BaZrS₃ (barium zirconium sulfide) [No. 36]
functional: r2SCAN+rVV10
volume of the unit cell (20 atoms): 506.8 Å³

BaSrIn2O6 [Fm-3m]
functional: LDA
volume of the unit cell: 559.2 Å³
number of formula units Z: 4

BaYAs [I4/mmm]
functional: PET-MAD-S 1.6 (machine-learned potential)
volume of the unit cell (Z = 4): 375.7 Å³
volume per atom: 31.31 Å³

Cs₂Ho₂NpSe₆ (cesium holmium neptunium selenide) [No. 12]
functional: r2SCAN+rVV10
volume of the unit cell: 750.9 Å³
number of formula units Z: 2
volume per atom: 34.13 Å³

CoMnO₂ (cobalt manganese oxide) [No. 156]
functional: r2SCAN+U
volume of the unit cell: 50.40 Å³
number of formula units Z: 1
volume per atom: 12.60 Å³

TiCoS₂ (titanium cobalt sulfide) [No. 162]
functional: r2SCAN+rVV10
volume of the unit cell: 180.0 Å³
number of formula units Z: 3

RuRh4Al5 [P4/m]
functional: PET-OMat-S (machine-learned potential)
volume of the unit cell: 134.7 Å³
number of atoms in the cell: 10

AgInS₂O₈ [No. 12]
functional: SevenNet-0 (machine-learned potential)
volume of the unit cell: 347.8 Å³
number of atoms in the cell: 24
volume per atom: 14.49 Å³

Ga₂NSb [No. 26]
functional: MACE-MPA-0 (machine-learned potential)
remark: doubtful: it relaxed to a cell whose proportions differ from the given one's by over 8%
volume of the unit cell: 153.3 Å³
number of formula units Z: 2

Cs₂CoSeSF [No. 156]
functional: PET-OMat-S (machine-learned potential)
volume of the unit cell (Z = 1): 143.5 Å³

AlZr₄N₃ (aluminum zirconium nitride) [No. 194]
functional: r2SCAN+rVV10
volume of the unit cell (16 atoms): 226.1 Å³

RbKCu2Se2 [P-3m1]
functional: LDA
volume of the unit cell (6 atoms): 141.0 Å³

KGe₂N₃ [No. 36]
functional: r2SCAN
volume of the unit cell: 313.2 Å³
number of formula units Z: 4

WRuIrCo intermetallic [No. 47]
functional: PBEsol
volume of the unit cell: 52.83 Å³
number of atoms in the cell: 4

Rb₂CuAuIBr₅ [No. 42]
functional: PBEsol
volume of the unit cell (Z = 4): 1253 Å³

Ta₂NbSi₂ (tantalum niobium silicide) [No. 127]
functional: PET-OMAD-S (machine-learned potential)
volume of the unit cell: 155.0 Å³
number of atoms in the cell: 10
volume per atom: 15.50 Å³

La₂AgSi₃ (lanthanum silver silicide) [No. 69]
functional: r2SCAN
volume of the unit cell (Z = 8): 1086 Å³
volume per atom: 22.63 Å³

CaCuRuGe₂ (calcium copper ruthenium germanide) [No. 119]
functional: optB86b-vdW
volume of the unit cell (10 atoms): 177.3 Å³

LaCu₂GeSi [No. 107]
functional: r2SCAN
volume of the unit cell (Z = 2): 175.4 Å³

CaPt₂Au₁₀ intermetallic [No. 69]
functional: r2SCAN
volume of the unit cell (Z = 4): 977.6 Å³

SrLa₂Ti₂O₇ (strontium lanthanum titanium oxide) [No. 139]
functional: PBE
volume of the unit cell: 319.9 Å³
number of atoms in the cell: 24
volume per atom: 13.33 Å³

Ni₂CoMoO₆ (nickel cobalt molybdenum oxide) [No. 13]
functional: r2SCAN+U
volume of the unit cell (20 atoms): 217.4 Å³
volume per atom: 10.87 Å³

Si₃GeSn₂ [No. 44]
functional: r2SCAN
volume of the unit cell: 299.4 Å³
number of atoms in the cell: 12
volume per atom: 24.95 Å³

Rb₂MoBr₆ (rubidium molybdenum bromide) [No. 128]
functional: r2SCAN+U+rVV10
volume of the unit cell: 574.0 Å³
number of formula units Z: 2